At the r2SCAN meta-GGA level, CdAgYP2 [P3m1] (gap: HSE06, wavelength: 589, thickness: 500) shows a theoretical Kane parameter E_p for the transition across the lowest direct bandgap of 2.23 eV.

At the r2SCAN meta-GGA level, rhombohedral NaAsF6 [R-3] (gap: HSE06, wavelength: 589, thickness: 500) shows a theoretical Kane parameter E_p for the transition across the lowest direct bandgap of 0.00 eV.

According to r2SCAN+rVV10, Li2Ge3ON4 [Cm] has a theoretical Kane parameter E_p for the transition across the lowest direct bandgap of 0.96 eV.

According to DFT (PBE), Mg4KAs3 [R-3m] (gap: HSE06, wavelength: 589, thickness: 500) has a theoretical Kane parameter E_p for the transition across the lowest direct bandgap of 2.01 eV.